Computed values

## ZnSrS2O8 in P-3m1
r²SCAN+rVV10 results
volume: 13.0 Å³ per atom

## InAu2Ca in I4/mmm
HISS results
volume: 21.4 Å³ per atom

## CdKCl2Br in P4/mmm
r²SCANh results
volume: 29.5 Å³ per atom

## Cu2SiSe4 in I-42m, +2.4% (110) biaxial strain
SevenNet-0 (machine-learned potential) results
volume: 23.4 Å³ per atom

## Cd3GeO in Pm-3m
DFT (PBEsol) results
volume: 18.7 Å³ per atom

## NbZr2Zn3 in P4/mmm
DFT (PBEsol) results
volume: 17.1 Å³ per atom

## MnCeK2O4 in P2/c
r²SCAN+U results
volume: 15.4 Å³ per atom

## Nb2IrPd2 in Immm
DFT (r2SCAN) results
volume: 15.7 Å³ per atom